DFT results

At the EV93 level, Na2Fe2OS2 [#139] shows a density of electronic states g(E) within roughly 0.2 eV on either side of the Fermi level of 0.426 states/eV per atom, a near-EF spin polarization of -67.60 % and a highest spin moment of any atom of 3.487 μB.
According to r2SCAN, the (010) surface plane of CaBiO2Cl [#11] (6.1 Å thick film) has a surface ionisation energy of 5.6 eV.
According to r2SCAN, Li2ZnSn2 [I41/amd] has an imaginary dielectric function ε2 (interband only) at 3 eV of 31 and an imaginary dielectric function ε2 (interband only) at 5 eV of 4.6.
At the r2SCAN level, Ti4Ta2Si3C3 [#15] shows an imaginary dielectric function ε2 (interband only) at 3 eV of 15 and an imaginary dielectric function ε2 (interband only) at 5 eV of 12.
At the r2SCAN level, ordered Mg0.2Zn0.8 [#63] shows a R at λ = 450 nm of 84 %, a R at λ = 550 nm of 83 %, a R at λ = 633 nm of 82 % and a R at λ = 650 nm of 82 %.
According to r2SCAN, MoPt2-type VPt2 [#71] has a pressure coefficient dω/dp of the highest optical phonon of 2.4 cm-1/GPa, a Grüneisen parameter of the highest-frequency mode of 2.48, a lowest mode Grüneisen parameter γi, excluding modes below 50 cm-1 of 2.3 and a bulk modulus (K) of 238 GPa.
According to AMSET without the carriers' screening of phonons (r2SCAN's bands fitted to HSE06's, with spin-orbit coupling), Au3InO6 [#12] (temperature: 900, bands: hse06, carriers: electrons, doping: 19) has an electron mobility at 900 K (AMSET) of 3 cm²/(V s), an AMSET electron mobility along the second-best axis at 900 K of 4 cm²/(V s), a ratio of POP to total scattering rate for electrons in the pristine crystal at T = 900 K of 85 %, a 1/τ_POP (electrons, pure crystal, 900 K) of 402.9 per ps, an AMSET carrier mobility at an n-type doping level of 10¹⁹ cm⁻³ and T = 900 K of 3 cm²/(V s) and an n-type electrical conductivity from AMSET at a carrier density of 10¹⁹ cm⁻³ and T = 900 K of 5 S/cm.
According to HSE06, the (103) surface of PbFCl-type PrOCl [P4/nmm] (ending in Cl over PrO, from the bulk band edges) (remark: 4f levels left out) has a surface ionisation energy of 7.1 eV.
At the GW (G₀W₀@r2SCAN) level, Ga2S2Se [I41md] shows a calculated widest gap in the density of states around EF of 3.914 eV and a calculated HOMO-LUMO gap of 3.914 eV.
According to PBEsol, PbGe2STe2 [#8] has a cell length a of 7.208 Å, a unit-cell edge length b of 4.161 Å, a unit-cell edge length c of 10.45 Å, a crystallographic density Dx of 6.779 g/cc, an avg. NN distance rNN of 2.829 Å and an average distance from Pb to its 3 nearest neighbors of 2.818 Å.
At the r2SCAN level, CaZr2Zn6 [#191] shows a bare Drude plasma energy of 3.57 eV, a minimum unscreened plasma energy over polarizations of 2.63 eV, a lowest-energy plasmon of 14.48 eV, a Q_LSP (−ε′/ε″) at 633 nm of 0.35, a fraction of incident sunlight absorbed by an opaque specimen of 42 % and a daylight transmittance of a 10 nm film of 34 %.
According to r2SCAN+rVV10, glassy Nb0.55Hf0.45O2.275 (remark: a learned potential made the glass) has a Cahill–Pohl κ_min at room temperature of 0.84 W/(m K), a Cahill–Pohl κ_min(T → ∞) of 0.91 W/(m K), a longitudinal sound velocity vl of 4.49 km/s and a shear-wave velocity VS of 2.44 km/s.
At the r2SCAN+U level, La3Ni2O7 [#63] (remark: the magnetic order is undecided) shows a magnetization M of 0.2 μ_B/atom.
According to r2SCAN, AgPtPS2 [Cmc21] (remark: signs depend on the cell's orientation) has an ionic Pockels tensor component r42^ion of -0.80 pm/V, an ionic Pockels tensor component r23^ion of -0.09 pm/V, an ionic Pockels tensor component r33^ion of -0.07 pm/V, an ionic Pockels tensor component r51^ion of -0.19 pm/V and an ionic Pockels tensor component r13^ion of -0.16 pm/V.
According to r2SCAN+rVV10 with HSE06 band edges, P-3m1 La2O3(0001) on P63/mmc MoTe2(0001) has a valence band offset (La2O3 relative to MoTe2) of -0.822 eV and a conduction band offset (La2O3 relative to MoTe2) of 3.24 eV.
At the BEEF-vdW level, a two-dimensional structure of LaBr2 [#160] (1-layer) shows a density of electronic states g(E) within roughly 0.2 eV on either side of the Fermi level of 1.617 states/eV per atom.
At the r2SCAN + SOC level, free carriers (electrons) in CsBrF6 [#148] (remark: The electrons are so heavy that they may hop rather than move in bands, which the calculation assumes) shows a (S²σ/τ)_max at room temperature of 7.7 ×10¹⁰ W/(m K² s), a (S²σ/τ)_max at T = 600 K of 5.3 ×10¹⁰ W/(m K² s) and a (S²σ/τ)_max at T = 900 K of 3.9 ×10¹⁰ W/(m K² s).
According to r2SCAN with HSE06's shift, glassy Al0.59Si0.27Ti0.14O1.705 (remark: a learned potential made the glass) has a calculated Tauc band gap of 4.330 eV and a refractive index n at λ = 633 nm of 1.703.
At the r2SCAN level, ScZr2Pd3 [#123] shows an unsigned quadrupole coupling constant (QCC) of Zr of 1.42 MHz and a highest ν_NQR(Zr) of 0.426 MHz.
At the r2SCAN+rVV10 level, IrO2 (100)/SiO2 (101) [I-42d] shows a minimum distance across the interface d_min of 1.63 Å.
At the r2SCAN+rVV10 level, C18H14AuCl2PS [P-1] shows a density-of-states mass of conduction electrons of 11 m0, an effective conduction band density of states (300 K) of 8.8e+20 per cm³, an energy distance from the lowest conduction band to the next of 0.00 eV, an effective mass (holes) of 18 m0, a mdh* of 8.6 m0 and a NV (300 K) of 6.3e+20 per cm³.
According to r2SCAN, Sn_Pb⁰ (site 1 of 4) in Pb5Sn3S8 [#25] (32 atoms per supercell) has a mean radial displacement of the defect's first coordination shell (positive outward) of -0.035 Å.
At the r2SCAN+rVV10 level, C4H14Br2N2 [#14] shows a bulk/shear modulus ratio of 2.81, a speed of sound (longitudinal) of 3.52 km/s, a shear wave velocity of 1.73 km/s, a vm of 1.94 km/s, a Debye temperature of 270 K and a minimum lattice thermal conductivity of 0.84 W/(m K).
According to r2SCAN+rVV10 shifted to the HSE06 gap, K3La2CeS6 [#12] has an index of refraction at 589 nm for light polarized perpendicular to the ab-plane of 1.97, an index of refraction along a at a wavelength of 589 nm of 2.08 and a n (E ∥ b, λ = 589 nm) of 2.08.